First-principles data

Formula & Space group & Theory & Remark & Magnetic moment [μB per formula unit] \\
\hline
orthorhombic TlOF & Imm2 & r²SCAN & - & 0.00 \\
CeFe2Ga3 & P6/mmm & r2SCAN+SOC & doubtful & 0.12 \\
trigonal CaMgCo₂Ge₂ & P-3m1 & r²SCAN & - & 0.00 \\
hexagonal CoNi₃ & P6₃/mmc & SCAN & - & 4.09 \\
cubic AlCo₃ & Pm-3m & PBEsol+SOC & - & 3.78 \\
RbTlSn2Po6 & P1 & r²SCAN & - & 0.00 \\
MnAg4 & P-3m1 & GGA-PBE & - & 0.00 \\
orthorhombic Y₄BiS₂ & Cmcm & r²SCAN & - & 0.00 \\
orthorhombic HfTi₂N₃Cl₃ & Pmmn & r²SCAN & - & 0.00 \\
orthorhombic In₃GaSe₃ & Pnnm & r²SCAN & - & 0.00 \\
MnGe2 & I4/mmm & HSE & another spin order may be lower & 3.65 \\
tetragonal TbCuSn₂ & P4/nmm & r²SCAN & 4f moments left out & 0.00 \\